formula, symmetry, system, functional, result
Al2In2PAs3, "C2/m, #12", (001) plane strained biaxially by +1.2%, DFT (r2SCAN), minimum optical phonon frequency ω_min at the Γ point (imaginary modes negative) 42.22 cm^-1
Cu2HgSnSe3Te, "Cm, #8", -, DFT (r2SCAN), minimum optical phonon frequency ω_min at the Γ point (imaginary modes negative) 34.42 cm^-1
BeCd4Te5, "I-4, #82", P = 2 GPa, r2SCAN+D3(BJ), minimum optical phonon frequency ω_min at the Γ point (imaginary modes negative) 42.09 cm^-1; ⟨ε_∞⟩ 7.454; long-wavelength refractive index n_∞ averaged over polarisation directions 2.730
LaYGeSe, "R3m, #160", -, DFT-PBEsol, minimum optical phonon frequency ω_min at the Γ point (imaginary modes negative) 111.9 cm^-1
ScCu4Cd, "F-43m, #216", with the lattice vectors of ScCu4In, DFT-PBEsol, minimum optical phonon frequency ω_min at the Γ point (imaginary modes negative) 110.8 cm^-1
MgAgPtZn, "F-43m, #216", -, MACE-MPA-0 (machine-learned potential), minimum optical phonon frequency ω_min at the Γ point (imaginary modes negative) 86.90 cm^-1
Sr2SiO4, "P21/m, #11", -, rigid-ion Morse (force field), minimum optical phonon frequency ω_min at the Γ point (imaginary modes negative) 43.72 cm^-1
YTiNO2, "I212121, #24", -, r2SCAN+D3(BJ), minimum optical phonon frequency ω_min at the Γ point (imaginary modes negative) 57.45 cm^-1; ⟨ε_∞⟩ 7.162; long-wavelength refractive index n_∞ averaged over polarisation directions 2.676
ZrIrAuZn, "I-4m2, #119", -, DFT-PBEsol, minimum optical phonon frequency ω_min at the Γ point (imaginary modes negative) 100.1 cm^-1
NaBaIrH6, "F-43m, #216", -, DFT-PBEsol, minimum optical phonon frequency ω_min at the Γ point (imaginary modes negative) 110.2 cm^-1; ⟨ε_∞⟩ 3.863; long-wavelength refractive index n_∞ averaged over polarisation directions 1.966; birefringence Δn (n_e − n_o) 0.000
Co2Ga3, "P-3m1, #164", -, DFT-PBEsol, minimum optical phonon frequency ω_min at the Γ point (imaginary modes negative) 137.0 cm^-1
Sr2GeSe4, P21/m, on the lattice of Sr2GeS4, DFT-PBEsol, minimum optical phonon frequency ω_min at the Γ point (imaginary modes negative) -29.28 cm^-1